Calculated properties

Formula  Symmetry  Functional  Result
Co4 Ni2 Pd1  No. 160  MACE-MPA-0 (machine-learned potential)  unit cell volume (hexagonal axes, Z = 3) 245.7 Å³; volume per atom 11.70 Å³
As4 Cd2 Ge1 Pb1  No. 82  DFT-PBEsol  unit cell volume (Z = 2) 436.0 Å³
Ir1 W3  No. 223  BEEF-vdW  unit cell volume (Z = 2) 127.0 Å³
Cu1 Ge1 In1 O4  No. 160  DFT-r2SCAN  unit cell volume (hexagonal axes) 269.0 Å³; number of formula units Z 3